Calculated properties

* beta-aluminum telluride: r2SCAN+rVV10 volume 33.3 Å³/atom
* AuHfN (space group R-3m): r2SCAN mean atoms-in-molecules (AIM) basin volume for Au 24.6 Å³, mean atoms-in-molecules (AIM) basin volume for Hf 11.4 Å³, mean atoms-in-molecules (AIM) basin volume for N 13.0 Å³
* Sr3AlO4F (space group I4/mcm), site: Sr2: PBEsol, at the ground state's structure predicted Ce³⁺ 5d level position below the host CBM 0.76 eV
* SiC (space group Imm2), neutral Si vacancy (site 3 of 3), 30-atom cell: LDA density of states within about 0.4 eV of the Fermi energy 0.151 states/eV per atom